Calculated properties

Co5Mg4O18Te3 (space group No. 15) by r²SCAN+U -> volume of the conventional unit cell 1356 Å³, number of atoms in the cell 120